HISS predicts that ZrCo5Al2 intermetallic (R-3m) (remark: doubtful: the run may have ended in a false, metastable or unconverged electronic or spin state) has a density of states within about 0.2 eV of the Fermi level of 0.293 states/eV per atom, a spin polarisation near the Fermi level of 1.92 % and a largest spin moment on one atom of 1.944 μB.

r2SCAN gives lanthanum nickel tin antimonide (La2Ni4SnSb3) (P-4m2) an absorption of a small sphere in water (400 to 700 nm) of 17 μm²/μm³ and an absorption of a small sphere in water (700 to 1350 nm) of 7.8 μm²/μm³.

r2SCAN gives PrRu2Al10 intermetallic (Cmcm) a reflectance (450 nm) of 57 %, a reflectance (550 nm) of 59 %, a reflectance (633 nm) of 58 % and a reflectance (650 nm) of 58 %.

r2SCAN+rVV10 predicts that CuAsO4 (C2/m) has an elastic constant (C44) of 133 GPa, an elastic constant (C55) of 4.6 GPa, an elastic constant (C66) of 12.5 GPa, an elastic constant (C15) of -0.1 GPa, an elastic constant (C25) of 1.1 GPa and an elastic constant (C35) of 8.3 GPa.

r2SCAN+D3(BJ) predicts that 1T-HfSe2 (+1.2% shear strain between [1-100] and [11-20]) has a lowest optical phonon at the zone centre (negative if imaginary) of 104.9 cm⁻¹, a mean lattice thermal conductivity at 300 K of 8.616 W/(m K), a lattice thermal conductivity across the c axis at 300 K of 11.82 W/(m K), a lattice thermal conductivity along the c axis at 300 K of 2.203 W/(m K) and a mean lattice thermal conductivity at 300 K with a single isotope of each element of 8.709 W/(m K).

r2SCAN predicts that the (111) surface of MoN (Pm-3m) (ending in half a plane of N over Mo) has a tensile surface stress averaged over directions of -2.8 N/m.

r2SCAN gives TlBi2O4Cl (P4/mmm) an energy above hull of 0.0 meV/atom, a cohesive energy of 3.61 eV/atom, a density of 8.91 g/cm³ and a formation energy with spin-orbit coupling of -1.075 eV/atom.

r2SCAN predicts that a tin-for-silicon substitution (next to 4 Hf and 4 Si) in hafnium silicide (HfSi2) (C2/c) (1 in 20) has a density of states within about 0.4 eV of the Fermi level of 0.247 states/eV per atom.